Simulation summary

Crystal, Symmetry, Method, Remark, Result
MgZnRh2N2, P4/mmm, PBEsol, -, unit cell volume 70.80 Å³; number of atoms in the cell 6
Ga6P5As, Pmm2, r2SCAN, -, volume of the unit cell 247.7 Å³; number of formula units Z 1
Al3 As6 Ga2 In1, "Pmm2, #25", PET-OMAD-S (machine-learned potential), -, unit cell volume 284.0 Å³; number of atoms in the cell 12
Hf3 Si1, "Pmmn, #59", MACE-MPA-0 (machine-learned potential), -, cell volume V (8 atoms) 152.5 Å³
O12 Sm6 Ta1, "R-3, #148", r2SCAN, -, volume of the conventional unit cell (hexagonal axes) 814.1 Å³; number of formula units Z 3; volume per atom 14.28 Å³
Al6 Cu1 Ni1 Pt2, "Amm2, #38", EAM (force field), -, volume of the unit cell (Z = 2) 301.5 Å³
strontium hydride (SrH2), "Fm-3m, #225", r2SCAN, -, volume of the unit cell 201.4 Å³; number of atoms in the cell 12
Cu1 H4 O4 Zn1, "Pc, #7", r²SCAN+rVV10, -, unit-cell volume 165.2 Å³; number of atoms in the cell 20
Cs1 O5 V2, "P4/n, #85", r²SCAN+U, -, unit cell volume (Z = 2) 326.6 Å³
Ti3Sn, Fm-3m, PBEsol, -, unit-cell volume (Z = 4) 276.8 Å³; volume per atom 17.30 Å³
Al1 Ni6 Ta1, "P4/mmm, #123", r2SCAN, -, cell volume V (8 atoms) 91.68 Å³; volume per atom 11.46 Å³
NdAu4Sb12, Im-3, r2SCAN, -, cell volume V (Z = 2) 947.2 Å³
Al2 N3 Y1, "Cmc2_1, #36", r2SCAN, -, volume of the conventional unit cell 297.8 Å³; number of formula units Z 4
Ca1 Ni3 Sc2, "P4/mmm, #123", HSE12s, -, volume of the unit cell 103.2 Å³; number of formula units Z 1; volume per atom 17.21 Å³
Pd5 Ta1, "C2/m, #12", r²SCAN+rVV10, -, unit cell volume (Z = 2) 179.2 Å³
Mo1 S1 Te7 Zr3, "P3m1, #156", rVV10, -, cell volume (Z = 1) 346.6 Å³; volume per atom 28.88 Å³
NaZnSb, P4/nmm, r2SCAN, -, unit cell volume (6 atoms) 145.5 Å³; volume per atom 24.26 Å³
Ho2 In3 Sc1 Te6, "C2/m, #12", r²SCAN+rVV10, -, cell volume (24 atoms) 766.6 Å³
nickel germanide (NiGe), "P6_3/mmc, #194", r2SCAN, -, conventional cell volume (4 atoms) 55.01 Å³
Sc2Mn2Ni3Ru, Fmmm, HSE06, -, conventional cell volume 470.6 Å³; number of atoms in the cell 32
Li3Sc3Ni2Pb3, P3m1, r2SCAN, -, volume of the conventional unit cell 194.5 Å³; number of formula units Z 1
ordered LuMo0.5W0.5N3, "R3, #146", PBEsol, -, "unit-cell volume (hexagonal axes, 30 atoms) 356.9 Å³"
Ga1 In1 N4 Sc2, "Pmm2, #25", PW91, -, cell volume 91.72 Å³; number of formula units Z 1; volume per atom 11.47 Å³
Br6 Ca1 Cs1 Sb1, "P312, #149", PET-OMAD-S (machine-learned potential), -, volume of the unit cell (Z = 1) 371.4 Å³; volume per atom 41.26 Å³
monoclinic double perovskite Sr2LuTaO6, -, r2SCAN, -, volume of the unit cell 275.4 Å³; number of formula units Z 2; volume per atom 13.77 Å³
nickel (Ni), -, MACE-MPA-0 (machine-learned potential), -, unit cell volume (4 atoms) 43.66 Å³; volume per atom 10.92 Å³
As1 C1 Co2 Cr4, "P-3m1, #164", HISS, -, volume of the unit cell (8 atoms) 84.51 Å³
Bi1 S3 Sb2 Sc1 Te3, "Pm, #6", PET-MAD-S 1.6+D3(BJ) (machine-learned potential), -, cell volume V (Z = 1) 285.4 Å³; volume per atom 28.54 Å³
O1 Sc3 Ti1, "Pm-3m, #221", r2SCAN, not the ground state, unit cell volume (5 atoms) 89.43 Å³
hcp zirconium, -, WC, -, conventional cell volume (2 atoms) 45.21 Å³
Al4 La1 Sc5, "P4/mmm, #123", PET-OMAD-S (machine-learned potential), -, volume of the conventional unit cell 207.9 Å³; number of atoms in the cell 10; volume per atom 20.79 Å³
Ca2 Ir1 Ni3 P4, "P-4m2, #115", r2SCAN, -, unit cell volume 146.9 Å³; number of atoms in the cell 10